ScHf₂B₆ (P6/mmm)
functional: r2SCAN
remark: metallic, and in good metals electrons carry most of the heat
electronic thermal conductivity by Wiedemann Franz at 300 K: 120 W/(m K)
bulk over shear modulus: 0.97
longitudinal sound speed: 8.04 km/s
transverse sound speed: 5.29 km/s
mean sound speed: 5.80 km/s
Debye temperature: 804 K
minimum lattice thermal conductivity: 2.2 W/(m K)

La₂Ir₃Ga (R3̄m)
functional: r2SCAN
remark: metallic, and in good metals electrons carry most of the heat
electronic thermal conductivity by Wiedemann Franz at 300 K: 22 W/(m K)
bulk over shear modulus: 3.22
longitudinal sound speed: 4.01 km/s
transverse sound speed: 1.88 km/s
mean sound speed: 2.12 km/s
Debye temperature: 236 K
minimum lattice thermal conductivity: 0.60 W/(m K)

BaZn₂GaSn (I4mm)
functional: r2SCAN
remark: metallic, and in good metals electrons carry most of the heat
electronic thermal conductivity by Wiedemann Franz at 300 K: 26 W/(m K)
bulk over shear modulus: 1.79
longitudinal sound speed: 3.73 km/s
transverse sound speed: 2.11 km/s
mean sound speed: 2.35 km/s
Debye temperature: 243 K
minimum lattice thermal conductivity: 0.53 W/(m K)

ZrP2 (Pnma)
functional: r2SCAN
remark: metallic, and in good metals electrons carry most of the heat
electronic thermal conductivity by Wiedemann Franz at 300 K: 18 W/(m K)
bulk over shear modulus: 1.55
longitudinal sound speed: 6.97 km/s
transverse sound speed: 4.11 km/s
mean sound speed: 4.55 km/s
Debye temperature: 528 K
minimum lattice thermal conductivity: 1.3 W/(m K)